compound & symmetry & theory & remark & result \\
\hline
Br2 Gd1 O4 Re1 & I-4m2, no. 119 & r²SCAN+rVV10 & - & volume of the unit cell (16 atoms) 361.6 Å³ \\
Hf1 O8 Ti2 W1 & Cmmm, no. 65 & r2SCAN meta-GGA & - & unit cell volume (Z = 2) 268.8 Å³; volume per atom 11.20 Å³ \\
Te1 Zr2 & P63/mmc, no. 194 & optPBE-vdW & - & volume of the conventional unit cell (6 atoms) 148.8 Å³; volume per atom 24.81 Å³ \\
Cs2SiSb2 & Ibam & r²SCANh & - & volume of the unit cell 868.0 Å³; number of formula units Z 4 \\
Al & - & PBEsol+D3 & - & unit cell volume (4 atoms) 63.69 Å³ \\
Ag2BeI4 & I-42m & r²SCAN+rVV10 & - & unit-cell volume 461.4 Å³; number of atoms in the cell 14; volume per atom 32.96 Å³ \\
La4 P3 & R-3m, no. 166 & r²SCAN+rVV10 & - & cell volume (hexagonal axes) 644.7 Å³; number of formula units Z 3 \\
α-GeTe & R3m & PBE+D3 & D3 may have made this false & unit cell volume (hexagonal axes, Z = 3) 170.4 Å³ \\
D03-ordered Fe3Al & - & optB88-vdW & - & cell volume V (16 atoms) 187.4 Å³; volume per atom 11.71 Å³ \\
Ba2 Nb4 O9 Ta1 & P4/mmm, no. 123 & r2SCAN meta-GGA & - & cell volume V (16 atoms) 213.9 Å³; volume per atom 13.37 Å³ \\
Ba1 H4 Pd1 & Immm, no. 71 & r²SCAN+rVV10 & - & unit cell volume (Z = 2) 168.0 Å³ \\
Ir1 Li1 Sb1 Sc1 & F-43m, no. 216 & PET-OMAD-S (machine-learned potential) & - & unit cell volume 259.6 Å³; number of formula units Z 4; volume per atom 16.22 Å³ \\
As2 Cu1 Rb5 & P63/mmc, no. 194 & r²SCAN+rVV10 & - & unit-cell volume 586.7 Å³; number of atoms in the cell 16 \\
O3 Rb2 Sn2 & R-3m, no. 166 & r2SCAN meta-GGA & - & unit cell volume (hexagonal axes) 488.9 Å³; number of formula units Z 3 \\
Br1 Cl1 N2 & Imma, no. 74 & r²SCAN+D4 & - & cell volume V 467.2 Å³; number of formula units Z 4; volume per atom 29.20 Å³ \\
Au1 Pd3 S4 & P42/m, no. 84 & r2SCAN meta-GGA & - & unit cell volume (Z = 2) 287.0 Å³ \\
V2SiMoC4 & P3m1 & SCAN & - & volume of the unit cell (Z = 1) 91.38 Å³ \\
Co1 Cu1 Ni2 & P4/mmm, no. 123 & r2SCAN meta-GGA & - & conventional cell volume 43.72 Å³; number of formula units Z 1 \\
Li & Im-3m & DFT (PBEsol) & - & volume of the unit cell (2 atoms) 40.33 Å³; volume per atom 20.17 Å³ \\
Cl8 Mn3 Na2 & R-3m, no. 166 & r²SCAN+U+rVV10 & - & unit cell volume (hexagonal axes) 922.0 Å³; number of formula units Z 3 \\
η6-Cu5Sn4 & C2, no. 5 & r2SCAN meta-GGA & - & unit cell volume (54 atoms) 943.4 Å³; volume per atom 17.47 Å³ \\
Al1 B5 N1 P5 & P31m, no. 157 & PET-MAD-S 1.6 (machine-learned potential) & - & cell volume 141.4 Å³; number of formula units Z 1 \\
delta-Al3Pd2 & P-3m1, no. 164 & MACE-MPA-0 (machine-learned potential) & - & cell volume (5 atoms) 80.92 Å³ \\
hexagonal CdTe & - & r2SCAN meta-GGA & - & cell volume (4 atoms) 140.2 Å³ \\
C6H8Cl6Cu2N4 & P-1 & rVV10 & not the ground state & unit cell volume 337.4 Å³; number of atoms in the cell 26; volume per atom 12.98 Å³ \\
Mo1 W1 & R3, no. 146 & PET-MAD-S 1.6 (machine-learned potential) & - & cell volume V (hexagonal axes, 24 atoms) 384.1 Å³ \\
Cu2Hg4Al2TeSe7 & Pm & PET-OMat-S (machine-learned potential) & - & volume of the unit cell 429.9 Å³; number of formula units Z 1 \\
FeAl2Ge & Cmcm & r2SCAN meta-GGA & - & volume of the unit cell 221.9 Å³; number of formula units Z 4; volume per atom 13.87 Å³ \\
Pd5 Si3 & C2/c, no. 15 & r2SCAN meta-GGA & - & cell volume (32 atoms) 461.8 Å³; volume per atom 14.43 Å³ \\
F3 W1 & R-3c, no. 167 & r²SCAN+U+rVV10 & - & conventional cell volume (hexagonal axes) 327.4 Å³; number of atoms in the cell 24 \\
K2MoF5 & C2/c & r²SCAN+U & - & cell volume (32 atoms) 562.2 Å³; volume per atom 17.57 Å³ \\
stannite Cu2MnSnS4 & I-42m, no. 121 & MACE-MPA-0 (machine-learned potential) & - & conventional cell volume 329.5 Å³; number of atoms in the cell 16; volume per atom 20.60 Å³ \\